Computed values

Sc2OSe2 (C2/m), (403) surface by r2SCAN+rVV10 -> surface energy 0.65 J/m2
NiCu5Ga2 (Pbam) by r2SCAN meta-GGA -> formation energy -0.13 eV/atom
ScHf4P5 (R-3m) by r2SCAN meta-GGA -> colour CIELAB (L*) 66, colour CIELAB (a*) 2, colour CIELAB (b*) 0.00, colour CIELAB (C*) 2
Cu2Te (C2/m) by HSE06 hybrid DFT -> calculated band gap 0.00 eV [measured: Cu2Te (phase not stated): optical gap 1.04 eV (approximate value, optical)]
MgTi2O4 (Cmcm), +3% biaxial strain parallel to (001) by revTPSS -> density of states within about 0.4 eV of the Fermi level 0.465 states/eV per atom
La2MnPd3Ge4 (P-4m2) by r2SCAN meta-GGA -> bulk modulus 106 GPa
Sb2TeS2 (R3m) by HSE06 + spin-orbit coupling -> undoped carriers of each sign (600 K) 6.6e+16 per cm³, undoped carriers of each sign (900 K) 1.3e+18 per cm³
C14H8ClNO2 (P2_12_12_1) by HSE06+D3(BJ) (remark: doubtful: the cell isn't fully relaxed) -> calculated band gap 2.84 eV
P4/mmm MnPt(110) on P21/m Bi2In4S9(001) by r2SCAN+rVV10 with HSE06 band edges (remark: this method failed a lab check: a barrier's change between two metals on one substrate) -> hole barrier 1.94 eV
NiPdO3 (R-3) by r2SCAN+U -> elastic constant (C11) 327 GPa, elastic constant (C12) 152 GPa, elastic constant (C13) 148 GPa, elastic constant (C33) 262 GPa, elastic constant (C44) 94.2 GPa, elastic constant (C14) -2.8 GPa
LaNiCuGaSn (P4/nmm) by r2SCAN meta-GGA -> calculated band gap with spin-orbit coupling 0.00 eV
Cs2Ho2PaS6 (C2/m) by r2SCAN+rVV10 -> electron mass (at 10° from the normal to the bc plane) 1.1 m_e, electron mass (along b) 1.2 m_e, electron mass (at 10° from c) 1.2 m_e